amorphous Y40Al30Hf17Ta13 oxide was studied in r²SCAN with HSE06's shift (remark: a learned potential made the glass), where its calculated optical band gap (Tauc) equals 5.163 eV and its real part of the refractive index at 633 nm equals 1.969. Within r2SCAN meta-GGA, AlZn6Ca2 in P-3m1 is found to have a ΔHf of -0.26 eV/atom. Au7Ag2Cu2 in Imm2 was studied in r2SCAN meta-GGA, where its N_3d(EF) of Cu in states/(eV·Cu atom) equals 0.10, its N_4d(EF) of Ag in states/(eV·Ag atom) equals 0.049 and its N_5d(EF) of Au in states/(eV·Au atom) equals 0.074. Within rVV10, C4H12Si in Pnma (at 6 GPa) is found to have an average volume per atom of 6.9 A^3/atom. Within HSE06 hybrid DFT, H_i in SrTiO glass (atomic ratio Sr:Ti:O = 20:20:60) (mean over sites) (remark: this method failed its lab check; a learned potential made the glass) is found to have a (-/+) level relative to the valence band maximum of 3.86 eV and a (-/+) level's depth below the conduction band minimum of 0.94 eV. Within r2SCAN meta-GGA, neutral V_O in LuAG (Lu3Al5O12) in Ia-3d (O-rich) is found to have a defect formation enthalpy ΔHf of 6.92 eV. Sr2CdTeO6 in Fm-3m was studied in DFT (PBEsol), where its wavenumber of the lowest-lying optical phonon at the Brillouin zone centre (negative if imaginary) equals -189.6 cm^-1, its ε∞ (isotropic average) equals 4.258, its n_avg (long-wavelength limit, mean over directions) equals 2.063 and its birefringence Δn (ne − no) equals 0.000. Fe5CaO7 in P21/m was studied in r²SCAN+U, where its convex hull distance ΔE_hull equals 18 meV atom⁻¹ and its theoretical density equals 5.12 g/cm³. The (11-20) surface of SrSnTeO6 in P312 (5.3 Å film) was studied in DFT (PBEsol), where its E_vac − E_CBM equals 4.34 eV. Mn2HoSi2 in I4/mmm was studied in r2SCAN meta-GGA, where its mean imaginary part of the interband dielectric function from 800 to 2500 nm equals 27. In3PtRh2Y3 in P-62m was studied in r2SCAN meta-GGA, where its σ_abs/V for a small spherical nanoparticle in water at λ = 400–700 nm equals 17 μm²/μm³ and its σ_abs/V for a small spherical nanoparticle in water at λ = 700–1350 nm equals 6.3 μm²/μm³. Within r2SCAN meta-GGA, IrRbO4 in C2/c is found to have a nearest-neighbour bond length d(Ir–O) of 1.75 angstrom and a nearest-neighbour bond length d(Rb–O) of 2.90 angstrom.